formula, space group, method, result
WMoO₆, "Pm, no. 6", LDA+U, unit cell volume 95.74 Å³; number of atoms in the cell 8
BN (boron nitride), "P-6m2, no. 187", LDA, unit cell volume 34.87 Å³; number of atoms in the cell 4; volume per atom 8.717 Å³
Zr3TiPt4Pd8, I4/mmm, r²SCAN, unit cell volume 504.6 Å³; number of atoms in the cell 32; volume per atom 15.77 Å³
Li₃TaS₄, "I-42m, no. 121", r2SCAN+rVV10, unit cell volume (Z = 2) 341.3 Å³; volume per atom 21.33 Å³
V4O4Cl, Pmmn, r2SCAN+rVV10, unit cell volume (Z = 2) 213.3 Å³
CsZr10O4N8, P21/m, r²SCAN, unit cell volume 644.9 Å³; number of atoms in the cell 46
Sr₃P₂S₈, "R-3c, no. 167", r2SCAN+rVV10, "unit cell volume (hexagonal axes, Z = 6) 2019 Å³"
3R-copper aluminum dioxide, -, SCAN, "unit cell volume (hexagonal axes, Z = 3) 118.1 Å³; volume per atom 9.838 Å³"